Computed values

DFT (PBEsol) gives MgCd2ZnTe4 in Pmm2 a cell volume V (8 atoms) of 258.8 Å³ and a volume per atom of 32.35 Å³.